DFT results

hybrid DFT (HSE06) gives Al_Ge at the GeO$_{2}$/Ge(001) heterointerface (incorporated dose: 1.55x10^14 at/cm2) (remark: a nearly equal site gives another shift; energies inside the insulator are largely the cost of charging the slab; a lone dopant may differ; an idealized interface; this method failed its lab check) an energy relative to the main interface site (in place of Ge, in the interior of Ge) of 2.57 eV and an energy relative to the main interface site (in place of Ge, in the interface) of 0.00 eV.
DFT (r2SCAN) gives B in place of Si at the interface of Pt2Si(001) on Si(001) (1.69×10¹⁴ per cm²) (remark: the contact is strongly strained; an idealized interface; this method failed its lab check) an energy relative to the main interface site (in place of Si, in the interior of Si) of 0.42 eV, an energy relative to the main interface site (in place of Si, in the seventh atomic layer of Si) of 0.30 eV, an energy relative to the main interface site (in place of Si, in the third atomic layer of Si) of 0.06 eV, an energy relative to the main interface site (in place of Si, in the second atomic layer of Si) of 0.07 eV, an energy relative to the main interface site (in place of Si, in the first atomic layer of Si) of 0.00 eV and an energy relative to the main interface site (in place of Si, in the interior of Pt2Si) of 1.27 eV.
DFT (r2SCAN) predicts that TiN(001)/InP(001) heterojunction with Al replacing In at the interface (incorporated dose: 1.43x10^14 at/cm2) (remark: an idealized interface; this method failed its lab check on Si and Ge) has an energy relative to the main interface site (in place of In, in the interior of InP) of 0.20 eV, an energy relative to the main interface site (in place of In, in the sixth atomic layer of InP) of 0.20 eV, an energy relative to the main interface site (in place of In, in the fourth atomic layer of InP) of 0.00 eV and an energy relative to the main interface site (in place of In, in the second atomic layer of InP) of 0.35 eV.
DFT (r2SCAN) gives As substituting for Si at the Al(001)/Si(001) interface (incorporated dose: 1.69x10^14 at/cm2) (remark: the contact is strongly strained; a lone dopant may differ; an idealized interface; this method failed its lab check) an energy relative to the main interface site (in place of Si, in the interior of Si) of 1.39 eV, an energy relative to the main interface site (in place of Si, in the sixth atomic layer of Si) of 1.18 eV, an energy relative to the main interface site (in place of Si, in the third atomic layer of Si) of 0.83 eV, an energy relative to the main interface site (in place of Si, in the second atomic layer of Si) of 0.77 eV, an energy relative to the main interface site (in place of Si, in the first atomic layer of Si) of 0.00 eV and an energy relative to the main interface site (in place of Al, in the interior of Al) of 1.49 eV.
DFT (r2SCAN) predicts that interfacial S occupying an Ge-or-Si site in the NiSi$_{0.5}$Ge$_{0.5}$(10$\bar{1}$)/Si$_{0.5}$Ge$_{0.5}$(111) contact (incorporated dose: 1.88x10^14 at/cm2) (remark: another sort of site lies lower; an idealized interface; this method failed its lab check) has an energy relative to the main interface site (in place of Si, in the first atomic layer of NiSi0.5Ge0.5) of 0.70 eV and an energy relative to the main interface site (in place of Ge, in the interior of NiSi0.5Ge0.5) of 1.77 eV.
DFT (r2SCAN) gives Co substituting for Ni at the type-B NiSi$_{2}$(111)/Si(111) interface (incorporated dose: 1.95x10^14 at/cm2) (remark: an idealized interface; this method failed its lab check) an energy relative to the main interface site (as an interstitial, in the interior of Si) of 2.43 eV, an energy relative to the main interface site (in place of Ni, in the second atomic layer of NiSi2) of 0.00 eV and an energy relative to the main interface site (in place of Ni, in the interior of NiSi2) of -0.77 eV.
DFT (r2SCAN) predicts that F interstitial at the TiSi(001)/Si(111) interface (incorporated dose: 1.95x10^14 at/cm2) (remark: another sort of site lies lower; the contact is strongly strained; an idealized interface; this method failed its lab check) has an energy relative to the main interface site (as an interstitial, in the interior of Si) of 0.93 eV, an energy relative to the main interface site (as an interstitial, in the interface) of 0.00 eV, an energy relative to the main interface site (in place of Si, in the first atomic layer of TiSi) of -0.17 eV, an energy relative to the main interface site (as an interstitial, in the interior of TiSi) of 1.16 eV and an energy relative to the main interface site (in place of Si, in the interior of TiSi) of 1.03 eV.
hybrid DFT (HSE06) predicts that C_Si substitutional impurity at the WSi$_{2}$(110)∥Si(111) interface (incorporated dose: 1.95x10^14 at/cm2) (remark: the contact is strongly strained; a lone dopant may differ; an idealized interface; the same calculation in r2SCAN failed its lab check) has an energy relative to the main interface site (in place of Si, in the interior of Si) of 1.07 eV, an energy relative to the main interface site (in place of Si, in the third atomic layer of Si) of 0.90 eV, an energy relative to the main interface site (in place of Si, in the second atomic layer of Si) of 0.00 eV and an energy relative to the main interface site (in place of Si, in the interior of WSi2) of 3.09 eV.
hybrid DFT (HSE06) predicts that Ga_Si substitutional impurity at the TiSi(101)∥Si(001) interface (incorporated dose: 1.69x10^14 at/cm2) (remark: a nearly equal site gives another shift; an idealized interface; the same calculation in r2SCAN failed its lab check) has an energy relative to the main interface site (in place of Si, in the interior of Si) of 1.11 eV, an energy relative to the main interface site (in place of Si, in the third atomic layer of Si) of 0.58 eV, an energy relative to the main interface site (in place of Si, in the first atomic layer of Si) of 0.00 eV, an energy relative to the main interface site (in place of Si, in the first atomic layer of TiSi) of -0.02 eV and an energy relative to the main interface site (in place of Si, in the interior of TiSi) of 0.70 eV.
DFT (r2SCAN) predicts that Mg in place of Ge or Si at the interface of Si0.5Ge0.5 on Ge(001) (1.55×10¹⁴ per cm²) (remark: the alloy is an ordered stand-in) has an energy relative to the main interface site (in place of Ge, in the interior of Si0.5Ge0.5) of 0.46 eV and an energy relative to the main interface site (in place of Si, in the interior of Si0.5Ge0.5) of 0.41 eV.
hybrid DFT (HSE06) predicts that the Si-on-Si$_{0.75}$Ge$_{0.25}$(001) heterojunction with Tl incorporated on an interfacial Ge or Si lattice site (incorporated dose: 1.66x10^14 at/cm2) (remark: the alloy is an ordered stand-in) has an energy relative to the main interface site (in place of Si, in the interior of Si0.75Ge0.25) of 0.03 eV, an energy relative to the main interface site (in place of Si, in the third atomic layer of Si0.75Ge0.25) of 0.00 eV, an energy relative to the main interface site (in place of Si, in the second atomic layer of Si0.75Ge0.25) of 0.01 eV and an energy relative to the main interface site (in place of Si, in the interior of Si) of 0.19 eV.
DFT (r2SCAN) predicts that substitutional N on the As site at the AlAs/GaAs(001) interface (incorporated dose: 1.56x10^14 at/cm2) has an energy relative to the main interface site (in place of As, in the interior of GaAs) of 1.22 eV, an energy relative to the main interface site (in place of As, in the seventh atomic layer of GaAs) of 1.22 eV, an energy relative to the main interface site (in place of As, in the third atomic layer of GaAs) of 1.24 eV, an energy relative to the main interface site (in place of As, in the first atomic layer of GaAs) of 0.56 eV, an energy relative to the main interface site (in place of As, in the second atomic layer of AlAs) of 0.00 eV and an energy relative to the main interface site (in place of As, in the interior of AlAs) of 0.03 eV.